O₈OsSr₄Ti (Cmmm, #65) by DFT-r2SCAN -> nearest-neighbour Ti–O distance 1.94 angstrom, nearest-neighbour Os–O distance 1.99 angstrom, nearest-neighbour Sr–O distance 2.45 angstrom
LaNiIrAl5 (Imm2) by DFT-r2SCAN -> total DOS at the Fermi energy calculated with SOC 0.32 per eV per atom, atomization energy per atom with SOC 4.84 eV/atom
InGa3N4 (Cm), C on N's site, site 2a at 0.69 0 0.69 by r²SCAN with HSE06 band edges (remark: further charges may be stable) -> charge-state transition level (0/-1) referenced to the VBM 0.60 eV, charge-state transition level (0/-1) under the CBM 1.58 eV
BaO₃Th (Pnma, #62) by DFT-HSE06 -> computed band gap 5.5 eV